calcium diiodide (CaI2) (P-3m1); BLYP (remark: it relaxed far from the starting structure); theoretical VBM–CBM gap 3.99 eV; vs expt.: band gap = 6.0 eV
F6MoRbSn (Imma); r2SCAN+U; effective mass of electrons 0.90 m0
MnAgZn4 (P4/mmm); r²SCAN; electronic density of states at the Fermi level N(E_F) 0.33 per eV per atom
amorphous Ti51Bi39Si10 oxide; r2SCAN+rVV10 (remark: a learned potential made the glass); mass per unit volume 5.929 g/cm^3; Young's modulus 76.617 GPa; cation coordination number (mean) 5.372; average nearest-neighbor bond length 2.066 Å; formation energy -2.588 eV per atom
GeHg2P4Si (I-4), at T = 300 K; r²SCAN; wavenumber below which modes carry 50% of the heat in a polycrystal with 100 nm grains 51 cm^-1; wavenumber below which modes carry 90% of the heat in a polycrystal with 100 nm grains 147 cm^-1
Ti5Ge2Si (Fmmm), neutral Ti-on-Ge antisite, 32-atom cell, from the pure elements; r2SCAN+SOC (remark: doubtful: it includes the strain energy of another functional's geometry); energy of formation 2.37 eV
C18H24CuN6O6 (P-1); r2SCAN+rVV10 shifted to the HSE06 gap; absorption threshold for vertical transitions at α = 1 μm⁻¹ 3.59 eV; theoretical excess of the optical onset over the energy gap 0.06 eV; absorption threshold for vertical transitions at α = 10 μm⁻¹ 5.38 eV; direct optical absorption coefficient α at λ = 589 nm 0.00 per μm; maximum theoretical PV efficiency for a 0.5-micrometer-thick absorber (direct absorption only) 0.5 %
AsSb3Se6 (P21/m), freestanding sheet, number of layers: 1; vdW-DF2; hole effective mass (harmonic mean over directions) 1.222 m0
anti-Ruddlesden–Popper Bi2Ca4O; GGA-PBEsol; enthalpy of formation -1.58 eV per atom
AuCa2Pd, (110)-cut slab, around 10 angstroms thick, outermost calcium swapped out for barium; optB88-vdW; DOS within ~0.2 eV of E_F 0.625 states/eV per atom
rubidium metaborate (RbBO2) (R-3c); r2SCAN+D4; lattice constant a 13.168 Å; c 7.622 Å; vs expt.: a = 13.21, c = 7.78 Å
Mg6YZn6 (Immm); r²SCAN; real part of the relative permittivity at 633 nm -25; ε″(633 nm) 32